Calculated properties

## Al3Te4 (R-3m, #166)
r²SCAN+rVV10 results
average volume of aluminum atoms by Bader partitioning: 9.7 Å^3
average volume of tellurium atoms by Bader partitioning: 39.9 Å^3

## LiAgSiF6 (P-31c, #163)
r2SCAN meta-GGA results
average volume of lithium atoms by Bader partitioning: 2.9 Å^3
average volume of silver atoms by Bader partitioning: 20.5 Å^3
average volume of silicon atoms by Bader partitioning: 2.3 Å^3
average volume of fluorine atoms by Bader partitioning: 14.0 Å^3

## C12H16N2O4S (C2, #5)
r²SCAN+rVV10 results
average volume of carbon atoms by Bader partitioning: 11.6 Å^3
average volume of hydrogen atoms by Bader partitioning: 5.1 Å^3
average volume of oxygen atoms by Bader partitioning: 16.7 Å^3
average volume of nitrogen atoms by Bader partitioning: 12.6 Å^3
average volume of sulfur atoms by Bader partitioning: 3.6 Å^3

## Y3Pt4In7 (C2/m, #12)
r2SCAN meta-GGA results
average volume of yttrium atoms by Bader partitioning: 16.6 Å^3
average volume of platinum atoms by Bader partitioning: 27.4 Å^3
average volume of indium atoms by Bader partitioning: 20.9 Å^3

## LaY2GaC (P4/mmm, #123)
r2SCAN meta-GGA results
average volume of lanthanum atoms by Bader partitioning: 24.1 Å^3
average volume of yttrium atoms by Bader partitioning: 18.4 Å^3
average volume of gallium atoms by Bader partitioning: 43.7 Å^3
average volume of carbon atoms by Bader partitioning: 19.0 Å^3

## CsTlPb (Cm, #8)
r2SCAN meta-GGA results
average volume of cesium atoms by Bader partitioning: 45.2 Å^3
average volume of thallium atoms by Bader partitioning: 43.3 Å^3
average volume of lead atoms by Bader partitioning: 45.8 Å^3

## HfCu2Ga3 (Cmmm, #65)
r2SCAN meta-GGA results
average volume of hafnium atoms by Bader partitioning: 14.3 Å^3
average volume of copper atoms by Bader partitioning: 13.7 Å^3
average volume of gallium atoms by Bader partitioning: 16.0 Å^3

## Na3Cu3As2 (R-3m, #166)
r2SCAN meta-GGA results
average volume of sodium atoms by Bader partitioning: 9.9 Å^3
average volume of copper atoms by Bader partitioning: 18.3 Å^3
average volume of arsenic atoms by Bader partitioning: 35.0 Å^3

## Ni6PtSb (P-6m2, #187)
r2SCAN meta-GGA results
average volume of nickel atoms by Bader partitioning: 10.7 Å^3
average volume of platinum atoms by Bader partitioning: 17.0 Å^3
average volume of antimony atoms by Bader partitioning: 16.2 Å^3

## Cu3Ag (P4/mmm)
r2SCAN meta-GGA results
average volume of copper atoms by Bader partitioning: 11.9 Å^3
average volume of silver atoms by Bader partitioning: 15.9 Å^3

## C13H18N2O (P2_1, #4)
r²SCAN+rVV10 results
average volume of carbon atoms by Bader partitioning: 9.1 Å^3
average volume of hydrogen atoms by Bader partitioning: 6.2 Å^3
average volume of oxygen atoms by Bader partitioning: 19.0 Å^3
average volume of nitrogen atoms by Bader partitioning: 12.1 Å^3

## ordered Ge0.75Si0.25O2 (P3_221, #154)
r2SCAN meta-GGA results
average volume of germanium atoms by Bader partitioning: 7.6 Å^3
average volume of silicon atoms by Bader partitioning: 2.8 Å^3
average volume of oxygen atoms by Bader partitioning: 16.8 Å^3